PET-OMAD-S (machine-learned potential) gives Cd3GeS4 (space group R3m) a conventional cell volume (hexagonal axes) of 472.8 Å³ and a number of formula units Z of 3.
r²SCAN gives AlMn2WB4 (space group Pmmm, no. 47) a conventional cell volume (Z = 1) of 74.12 Å³ and a volume per atom of 9.264 Å³.
HSE predicts that A15 RhNb3 has a conventional cell volume of 134.5 Å³, a number of atoms in the cell of 8 and a volume per atom of 16.82 Å³.
r²SCAN gives Ga3AgSc2 (space group Fmmm, no. 69) a conventional cell volume of 867.4 Å³ and a number of formula units Z of 8.
r2SCAN+SOC gives ZrNbC2 (space group P-3m1) a conventional cell volume of 145.3 Å³ and a number of atoms in the cell of 12.
r2SCAN+D3(BJ)-ATM+SOC gives Sr2ZnAl (space group R3m) a conventional cell volume (hexagonal axes) of 424.8 Å³ and a number of formula units Z of 3.
GGA-PBE gives pyrite-type PtSb2 (space group Pa-3) a conventional cell volume (Z = 4) of 281.5 Å³.
DFT-LDA predicts that rock-salt GeSe (space group Fm-3m) has a conventional cell volume (8 atoms) of 167.1 Å³.
optPBE-vdW predicts that Ti3Au (space group Cmcm) has a conventional cell volume of 273.7 Å³, a number of formula units Z of 4 and a volume per atom of 17.11 Å³.
r²SCAN predicts that BAl4P4As (space group R3m, no. 160) has a conventional cell volume (hexagonal axes) of 577.5 Å³ and a number of atoms in the cell of 30.
r2SCAN+rVV10 predicts that PtSi2As2 (space group P21/c) has a conventional cell volume of 181.9 Å³, a number of atoms in the cell of 10 and a volume per atom of 18.19 Å³.
r2SCAN+rVV10 gives TlInAs2 (space group Cmmm) a conventional cell volume of 492.5 Å³, a number of atoms in the cell of 16 and a volume per atom of 30.78 Å³.
PET-OMAD-S (machine-learned potential) gives CaAl2SiSn (space group P3m1, no. 156) a conventional cell volume of 115.1 Å³ and a number of formula units Z of 1.
r2SCAN0 predicts that AlGaLi2Se2S2 (space group C2, no. 5) has a conventional cell volume (16 atoms) of 335.4 Å³ and a volume per atom of 20.97 Å³.
rSCAN gives PdMo3 (space group Pm-3n, no. 223) a conventional cell volume of 122.9 Å³, a number of formula units Z of 2 and a volume per atom of 15.36 Å³.
GGA-PBEsol gives PdPtCaGe2 (space group I-4m2, no. 119) a conventional cell volume of 185.2 Å³ and a number of formula units Z of 2.